When PdCuAl2 in P4/mmm is calculated with DFT (PBEsol), the cell volume V (Z = 1) is 54.07 Å³ and the volume per atom is 13.52 Å³. When A15 AlNb3 in Pm-3n, No. 223 is calculated with DFT (PBEsol), the cell volume V (8 atoms) is 136.2 Å³. When Al2GaRuSc3Ge2 in Amm2, No. 38 is calculated with DFT (r2SCAN), the cell volume V (Z = 2) is 312.8 Å³. When InTiN2 in P4/mmm, No. 123 is calculated with DFT (PBEsol), the unit cell volume (Z = 1) is 44.36 Å³ and the volume per atom is 11.09 Å³. When Bi5TiLa3 in P6_3/mcm, No. 193 is calculated with r2SCAN+rVV10, the cell volume V (18 atoms) is 531.5 Å³ and the volume per atom is 29.53 Å³. We ran DFT (r2SCAN) on CuNI in C2/m, No. 12 and found that its unit cell volume is 346.1 Å³ and its number of atoms in the cell is 12. When Ta7Zr10C16O2 in P-3m1, No. 164 is calculated with DFT (r2SCAN), the unit cell volume (Z = 1) is 425.6 Å³. When In3Ta5 in Cmmm, No. 65 is calculated with DFT (r2SCAN), the unit cell volume is 303.3 Å³, the number of atoms in the cell is 16 and the volume per atom is 18.95 Å³. When NiGeSe2 in P4/nmm, No. 129 is calculated with DFT (LDA), the unit-cell volume (8 atoms) is 155.7 Å³ and the volume per atom is 19.47 Å³. When Cd3MgS3Se in Fmm2, No. 42 is calculated with hybrid DFT (HSE06), the unit cell volume is 1305 Å³ and the number of atoms in the cell is 64. When Lu in P6_3/mmc, No. 194 is calculated with vdW-DF3-opt2, the conventional cell volume is 55.70 Å³, the number of atoms in the cell is 2 and the volume per atom is 27.85 Å³. When Mg2ZnSe2S in P21 is calculated with r2SCANh, the unit cell volume (Z = 2) is 286.0 Å³ and the volume per atom is 23.83 Å³. We ran DFT (LDA) on Ca2SrAsBr3 in P4/mmm, No. 123 and found that its unit-cell volume is 204.9 Å³ and its number of formula units Z is 1. We ran DFT (r2SCAN) on Ge3TeO9 in P2_1/c, No. 14 and found that its cell volume (52 atoms) is 799.8 Å³. We ran DFT (r2SCAN) on Rh2Ba6As in P-31m, No. 162 and found that its volume of the unit cell is 434.3 Å³ and its number of formula units Z is 1. When V5Fe4P4 in I4/m is calculated with DFT (r2SCAN), the unit-cell volume is 316.4 Å³ and the number of formula units Z is 2. We ran MS2 on TaZnAl2 in I4/mmm and found that its conventional cell volume is 124.0 Å³ and its number of atoms in the cell is 8. When chalcopyrite CdSiAs2 in I-42d is calculated with PET-OMat-S (machine-learned potential), the unit cell volume is 397.1 Å³, the number of formula units Z is 4 and the volume per atom is 24.82 Å³. When ZnSr3RbPAs2 in Pmm2, No. 25 is calculated with r2SCANh, the conventional cell volume (8 atoms) is 287.5 Å³ and the volume per atom is 35.94 Å³. We ran DFT (PBE) on Al4NiYSi2 in R-3m, No. 166 and found that its unit cell volume (hexagonal axes, 24 atoms) is 439.2 Å³. We ran DFT (r2SCAN) on Cu2Zn3As4O16 in P1, No. 1 and found that its volume of the conventional unit cell (Z = 1) is 310.0 Å³ and its volume per atom is 12.40 Å³. We ran DFT (LDA) on ordered In0.75Ga0.25Se in I-42m, No. 121 and found that its cell volume is 392.4 Å³ and its number of atoms in the cell is 16. We ran CHGNet 0.3.0 (machine-learned potential) on Mo2NbVO10 in P4mm, No. 99 (remark: doubtful: it relaxed to a cell whose proportions differ from the given one's by over 8%) and found that its unit cell volume (Z = 1) is 201.0 Å³. When Nb3Mo2CN4 in Amm2 is calculated with DFT (PBE), the unit cell volume is 213.3 Å³, the number of formula units Z is 2 and the volume per atom is 10.66 Å³.